Computed values

Task: estimate the PET-MAD-S 1.6 (machine-learned potential) result for ReSTe (F-43m).
Answer: unit cell volume (Z = 16) 1023 Å³

Task: estimate the DFT (PBE) result for palladium thiophosphate (P-3m1).
Answer: unit cell volume (13 atoms) 347.2 Å³

Q: What does r2SCAN meta-GGA give for RbCoScS3 (P21/m)?
A: The unit cell volume is 292.2 Å³, the number of atoms in the cell is 12 and the volume per atom is 24.35 Å³.

Task: estimate the DFT (PBEsol) result for Nb3MoW2Ru3Ni3 (P-1).
Answer: unit cell volume 169.0 Å³ and number of formula units Z 1

Q: What does DFT (PBE) give for ordered Si2.5Ge1.5C (I-4m2)?
A: The unit cell volume is 331.2 Å³ and the number of atoms in the cell is 20.

Task: estimate the r2SCAN meta-GGA result for Hf3Rh2Si3 (Cmcm).
Answer: unit cell volume 515.5 Å³ and number of formula units Z 4

Q: What does SevenNet-l3i5 (machine-learned potential) give for CsAlTe2 (C2/c)?
A: The unit cell volume (Z = 4) is 705.8 Å³.

Task: estimate the r2SCAN meta-GGA result for B2 YRh.
Answer: unit cell volume 39.92 Å³ and number of formula units Z 1

Task: estimate the SevenNet-l3i5 (machine-learned potential) result for SrHOCl (C2/m).
Answer: unit cell volume 314.2 Å³ and number of formula units Z 4

Task: estimate the r²SCAN+rVV10 result for Sn5O8 (Pca21).
Answer: unit cell volume (Z = 4) 718.1 Å³

Task: estimate the MACE-MPA-0 (machine-learned potential) result for cubic perovskite lead metastannate.
Answer: unit cell volume 69.93 Å³ and number of atoms in the cell 5

Task: estimate the BEEF-vdW result for aluminum tungstate (Pbcn).
Answer: unit cell volume 1089 Å³ and number of atoms in the cell 68

Task: estimate the WC result for Zr2HfNb2N5 (R3m).
Answer: unit cell volume (hexagonal axes) 338.8 Å³, number of formula units Z 3 and volume per atom 11.29 Å³

Q: What does r2SCAN meta-GGA give for VPdPt4 (C2/m)?
A: The unit cell volume is 177.3 Å³ and the number of formula units Z is 2.

Q: What does r2SCAN meta-GGA give for Cu2PSe4 (I-42m)?
A: The unit cell volume is 315.3 Å³ and the number of atoms in the cell is 14.

Q: What does GFN1-xTB (tight binding) give for titanium monocarbide (P63/mmc)?
A: The unit cell volume (Z = 4) is 83.87 Å³.

Task: estimate the HSE06 hybrid DFT result for Na3BiO4 (P2/c).
Answer: unit cell volume (16 atoms) 208.5 Å³ and volume per atom 13.03 Å³

Task: estimate the r²SCAN+U result for Ca2CoNbO6 (P21/c).
Answer: unit cell volume 220.4 Å³ and number of atoms in the cell 20

Q: What does HSE06 hybrid DFT give for La3Si2 (P4/mbm)?
A: The unit cell volume is 282.8 Å³ and the number of formula units Z is 2.

Task: estimate the r²SCAN+D4 result for lithium iodide (P4/nmm).
Answer: unit cell volume 127.4 Å³ and number of formula units Z 2

Task: estimate the MACE-MPA-0 (machine-learned potential) result for cubic barium bismuthate (Fm-3m).
Answer: unit cell volume 692.5 Å³ and number of formula units Z 8

Task: estimate the DFT (PBEsol) result for GaAl2N3 (P63mc).
Answer: unit cell volume 129.3 Å³ and number of formula units Z 2

Task: estimate the HSE06 hybrid DFT result for Ru3Ni3GeSi5 (P4mm).
Answer: unit cell volume (Z = 1) 148.4 Å³

Task: estimate the r²SCAN+rVV10 result for KRu3O6 (P-1).
Answer: unit cell volume (Z = 2) 282.4 Å³

Task: estimate the DFT (PBEsol) result for hcp gold.
Answer: unit cell volume (2 atoms) 34.02 Å³

Task: estimate the r2SCAN meta-GGA result for Ag8Zn4In (C2/m).
Answer: unit cell volume (Z = 2) 432.6 Å³ and volume per atom 16.64 Å³

Task: estimate the DFT (PBEsol) result for Sc3Pd2Cu (P4/mmm).
Answer: unit cell volume 103.1 Å³ and number of atoms in the cell 6

Q: What does r2SCAN meta-GGA give for La3BiIn4O12 (Pm)?
A: The unit cell volume is 281.0 Å³, the number of atoms in the cell is 20 and the volume per atom is 14.05 Å³.

Task: estimate the r2SCAN meta-GGA result for Y5NiS4 (I4/m).
Answer: unit cell volume 429.3 Å³ and number of formula units Z 2

Q: What does r2SCAN meta-GGA give for Y5S6 (C2/m)?
A: The unit cell volume (Z = 2) is 502.2 Å³ and the volume per atom is 22.83 Å³.

Task: estimate the HSE06+D3(BJ) result for Cd3InAlS6 (R3m).
Answer: unit cell volume (hexagonal axes, Z = 3) 741.5 Å³

Task: estimate the r2SCAN meta-GGA result for AgGa2VO6 (C2/c).
Answer: unit cell volume (Z = 4) 544.4 Å³